DFT results

erbium dititanate(110) (Fd-3m) was studied in r2SCAN+rVV10 (remark: 4f levels left out), where its E_vac − E_CBM (semilocal DFT) equals 3.12 eV and its depth of the valence band maximum below the vacuum level in semilocal DFT equals 6.40 eV.

Within r2SCAN+rVV10, bismuth oxyselenide(001) (I4/mmm) (remark: about 1.1 eV less on a face of like energy) is found to have an E_vac − E_CBM (semilocal DFT) of 4.66 eV and a depth of the valence band maximum below the vacuum level in semilocal DFT of 5.51 eV. When Bi2O2Se (I4/mmm) is measured, the surface ionisation energy is 5.1 eV (n-type, valence band level).